rev-vdW-DF2 run on 1T-HfSe2 in P-3m1, No. 164 finished: cell volume = 75.77 Å³, number of formula units Z = 1
r2SCAN run on theta-TaN finished: cell volume (2 atoms) = 21.54 Å³